Crystal  Space group  Theory  Remark  Result
CaEuAuBi  F-43m, no. 216  r2SCAN+U  -  mean Eu spin magnetic moment including the spin polarization it induces 6.98 Bohr magnetons
Na3CoF7  Cm, no. 8  r2SCAN+U  -  mean Co spin magnetic moment including the spin polarization it induces 1 Bohr magnetons
V2NiPt8  Immm, no. 71  r2SCAN  -  mean Ni spin magnetic moment including the spin polarization it induces 0.66 Bohr magnetons
CaGaF6  Fm-3m  r2SCAN  -  mean F spin magnetic moment including the spin polarization it induces 0.17 Bohr magnetons
NiRh2  Immm  r2SCAN  -  mean Ni spin magnetic moment including the spin polarization it induces 0.75 Bohr magnetons; mean Rh spin magnetic moment including the spin polarization it induces 0.46 Bohr magnetons
C12H20CoN6O8S2  C2/m, no. 12  r2SCAN+rVV10  -  mean Co spin magnetic moment including the spin polarization it induces 3 Bohr magnetons
CrRhSbO6  P42nm, no. 102  r2SCAN  -  mean Cr spin magnetic moment including the spin polarization it induces 2.52 Bohr magnetons; mean Rh spin magnetic moment including the spin polarization it induces 0.52 Bohr magnetons
RaLaZnRuO6  Cm, no. 8  r2SCAN  -  mean Ru spin magnetic moment including the spin polarization it induces 2.93 Bohr magnetons
Ti2VIr  P4/mmm, no. 123  r2SCAN  -  mean V spin magnetic moment including the spin polarization it induces 1.84 Bohr magnetons
Eu2FeH6  Fm-3m, no. 225  r2SCAN+U  -  mean Eu spin magnetic moment including the spin polarization it induces 7 Bohr magnetons
ScFe2Ga2C  P4/mmm, no. 123  r2SCAN  -  mean Fe spin magnetic moment including the spin polarization it induces 1.99 Bohr magnetons
Na2CdNiF6  P21/c, no. 14  r2SCAN+U  -  mean Ni spin magnetic moment including the spin polarization it induces 2 Bohr magnetons
Cr2GeVS6  R3  r2SCAN  -  mean V spin magnetic moment including the spin polarization it induces 2.5 Bohr magnetons
LaCoIn  Pnma, no. 62  r2SCAN  -  mean Co spin magnetic moment including the spin polarization it induces 1.01 Bohr magnetons
YTiAu4  P4/mmm, no. 123  r2SCAN  -  mean Ti spin magnetic moment including the spin polarization it induces 0.73 Bohr magnetons
Na4Rh3VS8  R-3m, no. 166  r2SCAN  -  mean V spin magnetic moment including the spin polarization it induces 2 Bohr magnetons
CsRbRuO4  P21/m, no. 11  r2SCAN  -  mean Ru spin magnetic moment including the spin polarization it induces 2 Bohr magnetons
Rh2Pd2Pt3  C2/m, no. 12  r2SCAN  -  mean Rh spin magnetic moment including the spin polarization it induces 0.95 Bohr magnetons; mean Pd spin magnetic moment including the spin polarization it induces 0.37 Bohr magnetons
CuSbBO5  C2/c, no. 15  r2SCAN+U  -  mean Cu spin magnetic moment including the spin polarization it induces 1 Bohr magnetons
In2VTe4  P-3m1, no. 164  r2SCAN+rVV10  -  mean V spin magnetic moment including the spin polarization it induces 3 Bohr magnetons
Cr6AlGe  Pm-3, no. 200  r2SCAN  The state that began with all its spins parallel has lost its moments, and lies 96 meV per spin above this order in r2SCAN, which is far less than parallel spins do in the model. So its spins don't follow the model, and none of these values can be relied on  mean Cr spin magnetic moment including the spin polarization it induces 2.28 Bohr magnetons
CoPdF6  R-3, no. 148  r2SCAN+U  -  mean Co spin magnetic moment including the spin polarization it induces 3 Bohr magnetons
C22H20Mn2N4O12P2  P-1, no. 2  r2SCAN+rVV10  -  mean Mn spin magnetic moment including the spin polarization it induces 5 Bohr magnetons
Sr2ZnFeO6  Fm-3m, no. 225  r2SCAN  -  mean Fe spin magnetic moment including the spin polarization it induces 3.99 Bohr magnetons
YCo4Ge2  P42/mnm, no. 136  r2SCAN  -  mean Co spin magnetic moment including the spin polarization it induces 1.52 Bohr magnetons
FrNaFe2Cl8  C2/m, no. 12  r2SCAN+U+rVV10  -  mean Fe spin magnetic moment including the spin polarization it induces 5 Bohr magnetons
Tl2NiSnO6  C2, no. 5  r2SCAN+U  -  mean Ni spin magnetic moment including the spin polarization it induces 2 Bohr magnetons
InCrF6  C2/m, no. 12  r2SCAN+U+rVV10  -  mean Cr spin magnetic moment including the spin polarization it induces 3 Bohr magnetons
GdCrPoO6  P-31c, no. 163  r2SCAN  -  mean Gd spin magnetic moment including the spin polarization it induces 6.99 Bohr magnetons; mean Cr spin magnetic moment including the spin polarization it induces 2.7 Bohr magnetons
Rb3NaV2Cl9  C2/m, no. 12  r2SCAN+U+rVV10  -  mean V spin magnetic moment including the spin polarization it induces 2.5 Bohr magnetons
NaDyNiWO6  P21  r2SCAN+U  -  mean Ni spin magnetic moment including the spin polarization it induces 2 Bohr magnetons
HgPdF4  P21/c, no. 14  r2SCAN  -  mean Pd spin magnetic moment including the spin polarization it induces 2 Bohr magnetons